Computed values

| formula | space group | functional | result |
|---|---|---|---|
| MnFeCo2Ni8 | Fmm2 | MEAM (force field) | cell volume 536.7 Å³; number of formula units Z 4; volume per atom 11.18 Å³ |
| Ni2Pt3Zn | P4/mmm | r²SCAN | unit cell volume 80.88 Å³; number of formula units Z 1; volume per atom 13.48 Å³ |
| orthorhombic CaTiO3 | - | HSEsol | unit cell volume (20 atoms) 216.4 Å³ |
| Lu9W4Mn | P6_3/mmc | PBE | unit cell volume 652.4 Å³; number of formula units Z 2 |
| FeSb2 | Pnnm | PBEsol | volume of the conventional unit cell (Z = 2) 115.8 Å³ |
| AlGa3P2As2 | R3m | MACE-MPA-0 (machine-learned potential) | unit cell volume (hexagonal axes) 531.3 Å³; number of formula units Z 3; volume per atom 22.14 Å³ |
| AlBNP | Pmm2 | PBEsol | volume of the unit cell (Z = 1) 44.43 Å³ |
| CaTiNi2 | P4/mmm | MACE-MPA-0 (machine-learned potential) | volume of the unit cell 67.26 Å³; number of formula units Z 1 |